According to MACE-MPA-0 (machine-learned potential), Ti3VC2Ga2 [P3m1] has a cell volume V (Z = 1) of 105.9 Å³.
According to PET-OMAD-S+D3(BJ) (machine-learned potential), C34H42N6NiS4 [P-1] has a cell volume of 833.8 Å³ and a number of atoms in the cell of 87.
At the HSE level, Sr2IrPt3Tl4 [P-4m2] shows a volume of the unit cell of 239.7 Å³, a number of atoms in the cell of 10 and a volume per atom of 23.97 Å³.
According to r²SCAN, HfZrPd6 [R-3m] has a unit-cell volume (hexagonal axes) of 762.7 Å³ and a number of formula units Z of 6.
According to r²SCAN, Hf3Zr6O [Cmc21] has a unit-cell volume of 842.4 Å³ and a number of formula units Z of 4.
At the r2SCAN+U level, BaMn2O3 [Immm] shows a volume of the conventional unit cell (Z = 2) of 170.4 Å³ and a volume per atom of 14.20 Å³.
According to PET-OMAD-S (machine-learned potential), AuCu4In [P3m1] has a unit-cell volume of 86.18 Å³ and a number of atoms in the cell of 6.
At the r²SCAN level, Na3Al(HPO4)(PO4)(OH) [C2/m] shows a conventional cell volume of 748.0 Å³ and a number of atoms in the cell of 68.
According to r²SCAN, Ba2ZrTiN4 [P4mm] has a unit cell volume of 137.0 Å³ and a number of formula units Z of 1.
At the BEEF-vdW level, CuIn2 [Fm-3m] shows a unit cell volume (12 atoms) of 272.4 Å³ and a volume per atom of 22.70 Å³.
At the GGA-PBE level, orthorhombic CrVO4 [Cmcm] shows a unit cell volume of 285.0 Å³ and a number of formula units Z of 4.
At the MACE-MPA-0 (machine-learned potential) level, Pb3CdTe4 [I4/mmm] shows a conventional cell volume of 1083 Å³ and a number of atoms in the cell of 32.
At the GGA-PBE level, Mg2Cd [Cmcm] shows a unit cell volume of 262.0 Å³ and a number of formula units Z of 4.
According to r²SCAN, Ba2MoSnAs4 [P21] has a unit cell volume (16 atoms) of 463.0 Å³.
According to Stillinger-Weber (force field), Cd4HgS5 [Imm2] has a unit cell volume of 497.9 Å³, a number of formula units Z of 2 and a volume per atom of 24.89 Å³.
According to AM05, Ti4PtPd [P4/mmm] has a conventional cell volume of 93.06 Å³ and a number of formula units Z of 1.
According to r²SCAN, Cu2Co2SnS5 [C2] has a unit cell volume (Z = 2) of 379.8 Å³ and a volume per atom of 18.99 Å³.
According to HSE, TlTaF6 [R-3] has a unit cell volume (hexagonal axes, 24 atoms) of 644.1 Å³ and a volume per atom of 26.84 Å³.
At the r²SCAN level, CaIrAu [Imma] shows a volume of the unit cell of 232.0 Å³ and a number of atoms in the cell of 12.
At the r2SCAN+rVV10 level, Hg2CdZnTe4 [R3m] shows a unit cell volume (hexagonal axes, 24 atoms) of 792.0 Å³ and a volume per atom of 33.00 Å³.
According to r2SCAN+U, CuCoF3 [P-1] has a conventional cell volume (80 atoms) of 932.8 Å³.
At the PET-OMAD-S (machine-learned potential) level, NbW4 [I4/mmm] shows a cell volume (Z = 2) of 160.4 Å³ and a volume per atom of 16.04 Å³.
According to PW91, zinc phosphide [Pn-3m] has a unit-cell volume (Z = 2) of 188.7 Å³ and a volume per atom of 18.87 Å³.
According to LDA, LiSrSb [Pnma] has a cell volume V (12 atoms) of 307.5 Å³.
According to r²SCAN, HfTiTa2Si8 [Cm] has a unit-cell volume of 360.6 Å³ and a number of formula units Z of 2.
At the GGA-PBEsol level, Hf4Ge3Sn [Cmm2] (remark: doubtful: it relaxed to a cell whose proportions differ from the given one's by over 8%) shows a unit cell volume of 307.5 Å³ and a number of formula units Z of 2.
According to r²SCAN, BaV8O21 [P-1] has a cell volume V of 796.8 Å³, a number of atoms in the cell of 60 and a volume per atom of 13.28 Å³.
At the SevenNet-l3i5 (machine-learned potential) level, VCrRu2 [P4/mmm] shows a unit cell volume of 53.97 Å³ and a number of atoms in the cell of 4.
According to r²SCAN, AlB3N4 [Amm2] has a conventional cell volume (Z = 2) of 116.9 Å³ and a volume per atom of 7.306 Å³.
According to rev-vdW-DF2, InB2N2P [P3m1] has a unit cell volume of 61.75 Å³ and a number of formula units Z of 1.
According to PET-OMat-S+D3(BJ) (machine-learned potential), SnPtS4 [P2/m] has a volume of the conventional unit cell (Z = 1) of 119.0 Å³.
At the r²SCAN level, Hf6NbN7 [R3m] shows a unit-cell volume (hexagonal axes) of 482.6 Å³ and a number of formula units Z of 3.